Computed values

| crystal | symmetry | case | theory | unpaired-spin count for q = +1 | unpaired-spin count for q = 0 | unpaired-spin count for q = -1 |
|---|---|---|---|---|---|---|
| TiGe₂O₆ | C2/c | Al-for-Ti substitution (Al_{Ti}) | r2SCAN with HSE06 band edges | 0.00 | 1 | 0.00 |